According to DFT-r2SCAN, LaRu₂Si₂ [I4/mmm] has a unit cell volume (Z = 2) of 178.8 Å³ and a volume per atom of 17.88 Å³.